DFT results

Q: What does r2SCAN meta-GGA give for NaLi2Nb3O6 (Cm)?
A: The conventional cell volume is 243.9 Å³ and the number of atoms in the cell is 24.

Q: What does PBE+U give for Ba2La2Cr4O11 (Cmmm)?
A: The volume of the conventional unit cell is 502.0 Å³ and the number of atoms in the cell is 38.

Task: estimate the HSE06 hybrid DFT result for ZrSi2 (P6422).
Answer: unit cell volume 148.0 Å³ and number of atoms in the cell 9

Task: estimate the r2SCAN+rVV10 result for ZnSb2O6 (P42/mnm).
Answer: volume of the unit cell (18 atoms) 202.1 Å³

Task: estimate the SevenNet-0 (machine-learned potential) result for rhombohedral Al7P5Sb2 (R3m).
Answer: volume of the conventional unit cell (hexagonal axes) 961.4 Å³ and number of atoms in the cell 42

Q: What does DFT (PBEsol) give for tetragonal Y4ScSb5 (I4/m)?
A: The cell volume V (Z = 2) is 555.9 Å³.

Q: What does PET-OMat-S (machine-learned potential) give for orthorhombic Hf3ZrCN (Amm2)?
A: The unit cell volume (Z = 2) is 193.3 Å³.

Task: estimate the HSE06 hybrid DFT result for cubic Ba2SrTeO6 (Fm-3m).
Answer: volume of the unit cell 634.0 Å³ and number of atoms in the cell 40

Q: What does r2SCAN meta-GGA give for tetragonal ZnTiGa2 (P4/mmm)?
A: The volume of the unit cell is 59.38 Å³ and the number of formula units Z is 1.

Task: estimate the r2SCAN+rVV10 result for AuBi3 (P21/m).
Answer: cell volume V 228.1 Å³ and number of atoms in the cell 8

Task: estimate the r2SCAN+rVV10 result for monoclinic PdAlF6 (C2/m).
Answer: unit cell volume 185.5 Å³ and number of formula units Z 2

Q: What does DFT (PBEsol) give for orthorhombic NiCu8In5 (Amm2)?
A: The cell volume V (Z = 2) is 411.3 Å³ and the volume per atom is 14.69 Å³.